Calculated properties

Calculations on the point defect N_O in monoclinic strontium zinc tungstate (P21/c) (4e (0.27, 0.72, 0.03)) with HSE06 (remark: The perfect crystal gains by a distortion that a defect or a carrier set off in another calculation, so it is probably unstable at 0 K, and these numbers are for the undistorted form) yield a trap level Et − Ev (3+/2+) of 1.15 eV and a trap depth Ec − Et (3+/2+) of 3.43 eV.
With r²SCAN, we obtain for rhombohedral Li4BaAs2 (R-3m) an electron effective mass mn* (density of states) of 1.1 m₀, an effective density of states at the conduction band edge at 300 K of 3e+19 per cm³, a spacing of the two lowest CBs of 1.29 eV, an effective mass of holes of 0.64 m₀, a density of states effective mass of holes of 1.3 m₀ and a 300 K effective density of valence-band states NV of 3.7e+19 per cm³.
Calculations on orthorhombic CsYCdSe3 (Cmcm) (at T = 600 K) with r2SCAN+rVV10 yield a cubic anharmonic force as a percentage of the harmonic force at classical thermal displacements of 30, a four-phonon scattering as a percentage of all scattering of heat-carrying phonons of 24 and a tunnelling contribution as a percentage of thermal conductivity of 18.
Calculations on monoclinic Mg4Co2In5 (P2/m) with r²SCAN yield an electric field gradient Vzz at Co of -2.33 ×10²¹ V/m², a Co quadrupolar asymmetry parameter ηQ of 0.37, an abs(CQ) for Co of 23.7 MHz and a highest Co NQR frequency of 5.00 MHz.
With r²SCAN, we obtain for monoclinic La6C2O3N (C2/m) a shear modulus G of 63.1 GPa, a Young's modulus of elasticity of 161 GPa, a negative ratio of transverse to axial strain of 0.27, a mass density of 6.80 g/cm3, a bulk modulus of 118 GPa and a Ranganathan–Ostoja-Starzewski anisotropy index of 0.04.
With r2SCAN + spin-orbit coupling, we obtain for electron transport in orthorhombic Sn(PO4)F (Pnma) a thermopower S with 1e+18 carriers/cm³ at 300 K of -401 uV/K, a thermopower S with 1e+19 carriers/cm³ at 300 K of -211 uV/K and a thermopower S with 1e+20 carriers/cm³ at 300 K of -68 uV/K.
Calculations on triclinic FeGe5N6O3 (P1) (middle pair) with r2SCAN+rVV10 yield a total magnetic moment per cell of 8 Bohr magnetons and a largest local spin magnetic moment μ_spin of 3.493 Bohr magnetons.
With r²SCAN, we obtain for NdMg2Ni9 (R-3m) a C11 of 233 GPa, a C12 of 106 GPa, a C13 of 86.9 GPa, a C33 of 271 GPa, a C44 of 67.0 GPa and a C14 of 10.8 GPa.
Calculations on the point defect N_i in cubic Y4CoGa12 (Im-3m) with r²SCAN yield a single-atom nitrogen binding energy in the host of -0.52 eV, an effective volume of one added nitrogen atom of 10.2 Å^3 and a Δμ_tot of the cell upon incorporation of a single N atom of 0.00 Bohr magnetons.
With r²SCAN, we obtain for orthorhombic BaPtZn3 (Cmcm) a resistivity × MFP, worst axis of 40.2 ×10⁻¹⁶ Ω m².
With HSE06, we obtain for orthorhombic MgAsP (C222) a maximum distance from P to its first-shell neighbors of 2.612 Å.
Calculations on triclinic C6H12N2O2S (P-1) with HSE06 yield a calculated direct gap Eg^dir of 4.96 eV and a calculated band-gap energy (incl. SOC) of 4.92 eV.
With r²SCAN, we obtain for tetragonal AgIn3 (P4/mmm) a silver 4d occupation number per atom of 9.8, a silver 4d band centre (filled states only, Fermi level at zero) of -5.26 eV, an indium 5s occupation number per atom of 1.3, an indium 5s band centre (filled states only, Fermi level at zero) of -4.79 eV, an indium 5p occupation number per atom of 1.9 and an indium 5p band centre (filled states only, Fermi level at zero) of -3.61 eV.
Calculations on tetragonal Rh2PtCu (I-4m2) with r²SCAN yield a color coordinate L* of 90, a color coordinate a* of 0.00, a b* of 3 and a CIELAB chroma C* of 3.
Calculations on monoclinic InHf5S8 (C2/m) with r²SCAN yield a wavelength of the dip in reflectivity of 510 nm and a reflectivity at the bottom of the spectral dip of 21 %.
With r²SCAN, we obtain for monoclinic Pb3Ga10GeO20 (C2/m) an oxygen 2p occupation number per atom of 5.0 and a barycentre of the filled part of the O 2p band referenced to the valence band edge Ev of -2.43 eV.
Calculations on a (001)-oriented tetragonal Fe3Ir surface (P4/mmm) (terminated by a half layer of Fe, with FeIr beneath) with r²SCAN yield a surface energy of 2.9 J/m².
Calculations on Cu2C5NH4SBr (Pc) with r²SCAN yield an electronic dielectric constant of 4.32, an ε_ion of 0.94, an optical refractive index of 2.08, a linear birefringence of 0.314, a reflectance in the transparent region below the gap of 0.123 and an electronic dipole polarizability of 22.8 Å³ per formula unit.
With r²SCAN, we obtain for hexagonal SrAu6In4 (P-6) a N(EF) with SOC of 0.39 per eV per atom.
With r²SCAN, we obtain for monoclinic BaYF5 (P21/m) an average QTAIM charge of Ba of 1.74 e, an average QTAIM charge of Y of 2.40 e and an average QTAIM charge of F of -0.83 e.
With r2SCAN with HSE06 band edges, we obtain for the point defect Va_O in tetragonal BaCu2O2 (I41/amd) (at the chemical potential limit most favorable to the defect) (remark: further charges may be stable) an E_form (EF at midgap) of 2.32 eV.
Calculations on orthorhombic Sr4Pd5PtP6 (Immm) with r²SCAN yield a color coordinate L* of 67, a color coordinate a* of 4, a b* of -1 and a CIELAB chroma C* of 4.
Calculations on orthorhombic Ca2Au5Zn5 (Pmmm) with r²SCAN yield a real part of the relative permittivity at 633 nm of -14 and an imaginary part of the relative permittivity at 633 nm of 9.3.
Calculations on the point defect Va_N^{0} in triclinic Zr2ON2 (P1) (1a site (0.74, 0.76, 0.74), N-rich conditions) with r²SCAN yield a ΔEf of 3.7 eV.
With r²SCAN, we obtain for Fe6NiRh4Ga (I-4m2) an average volume per atom of 13 Å3/atom.
Calculations on monoclinic Mn2Au8Zn (C2/m) with r²SCAN yield a modulus of the Mn atomic spin moment with SO coupling of 4.24 Bohr magnetons.
With r²SCAN, we obtain for a (123)-oriented orthorhombic Ho3Rh3Ga8 surface (Immm) an E_vac − EF of 4.2 eV.
Calculations on monoclinic K2MgSn2S6 (C2/m) with HSE06 yield a calculated direct gap Eg^dir of 3.01 eV, a calculated band-gap energy (incl. SOC) of 2.72 eV and a calculated Eg^dir (with SOC) of 3.01 eV.
With HSEsol, we obtain for monoclinic CuCdAlTe3 (Cm) an ε(0) of 10.
With r²SCAN, we obtain for monoclinic Ba2SrIn2 (C2/m) a C46 of 3.7 GPa.
With r2SCAN+rVV10, we obtain for triclinic C9H10ClNO5S (P-1) a NN C–Cl separation of 1.73 Å.
Calculations on Pb3Mg2Se2Te3 (Imm2) with HSE06 yield a calculated smallest direct gap of 1.367 eV.